crystal  symmetry  system  functional  remark  result
Th2Zn17-type Fe17Pr2  -  -  r²SCAN  -  intraband plasma frequency 3.13 eV; Fermi velocity v_F (rms) 2.74 ×10⁵ m/s; ρ_0λ product 19.2 ×10⁻¹⁶ Ω m²; minimum plasma energy ħω_p 3.12 eV; largest principal value of ω_p 3.16 eV; ρ_0λ along the best axis 18.1 ×10⁻¹⁶ Ω m²
AuPd2Mg3Gd2La  Amm2  -  r²SCAN  -  number of electrons in occupied 5d states per La atom 2.5; E_F-referenced center of mass of the occupied La 5d partial DOS -1.97 eV; number of electrons in occupied 4f states per La atom 0.2; E_F-referenced center of mass of the occupied La 4f partial DOS -1.73 eV; number of electrons in occupied 5d states per Gd atom 2.3; E_F-referenced center of mass of the occupied Gd 5d partial DOS -1.91 eV
Zn2Ga2O5  R3m  -  HSE12  -  mean atomic volume 10.8 Å³/atom
Pb2Tl2Hg  I4/mmm  -  r²SCAN  -  EFG tensor eigenvalue V_zz for Tl 1.33 ×10²¹ V/m²; EFG asymmetry parameter η at the Tl site 0.00; EFG tensor eigenvalue V_zz for Pb -10.5 ×10²¹ V/m²; EFG asymmetry parameter η at the Pb site 0.00
ordered Ba1.5Ca0.5Zn  P4mm  (101) facet, outermost layer Zn, subsurface BaCa  r²SCAN  -  WF 3.02 eV
Cs2AgBr  P4/mmm  -  PBEsol  -  calculated band gap 0.71 eV
BiSr2SbO4BrCl  Pm  under an applied pressure of 2 GPa  r²SCAN  -  average electron effective mass 0.83 mₑ
zircon-type zirconium silicate (100) on an orthorhombic SrGa2Te4 (010) substrate  -  -  r2SCAN+rVV10  -  ideal work of separation (W_sep) 0.62 J/m2; minimum distance across the interface d_min 2.42 angstrom; interface dipole Δ 0.80 eV
FeCa6N5  P63/mcm  -  r²SCAN  -  highest magnetic moment on any atom 2.16 μB; magnetisation μ_0M 0.00 T; energy of the lowest non-ferromagnetic order relative to the ferromagnetic state -3 meV per magnetic atom
ScBi2O4F  P4/mmm  -  r²SCAN  -  DOS effective mass m_d* of the conduction band 0.28 mₑ; effective density of states in the conduction band at room temperature 3.7e+18 cm⁻³; energy distance from the lowest conduction band to the next 2.45 eV; effective hole mass 0.98 mₑ; m*_DOS,h 4.0 mₑ; N_v at room temperature 2e+20 cm⁻³
Sr5Sb3F  I4/mcm  -  r2SCAN+SOC  The undoped crystal's own electrons and holes change the coefficient by 10 μV/K or more up to 10¹⁸ per cm³ at 900 K, and the second set's often at heavier doping and lower temperature too. Those values hang on the gap, and on giving electrons and holes the same relaxation time. r2SCAN usually makes a gap too narrow. HSE06 gives these bands a gap of 0.99 eV  intrinsic electrical conductivity divided by the relaxation time at 600 K 0.0018 ×10¹⁸ per Ω m s; intrinsic electrical conductivity divided by the relaxation time at 900 K 0.047 ×10¹⁸ per Ω m s
SnCrO4  P21/c  -  r²SCAN  -  E_hull 73 meV/atom; atomisation energy per atom 4.97 eV per atom; crystallographic density D_x 6.06 g/cm³; ΔH_f (incl. SOC) -1.950 eV per atom
Bi4TeS2  R-3m  -  r2SCAN+rVV10  -  mean atomic volume 30.3 Å³/atom
Sr3Pt2Sn3  Cmcm  -  r²SCAN  -  enthalpy of formation -0.87 eV per atom
Na3OsO6H2  P21/m  -  r²SCAN  -  maximum integrated spin magnetization within an atomic sphere 0.36 μB
anti-ThCr2Si2-type La2BiO2 (101) on a cubic zinc sulfide (110) substrate  -  -  r2SCAN+rVV10  -  minimum distance across the interface d_min 1.97 angstrom; interface dipole Δ -2.61 eV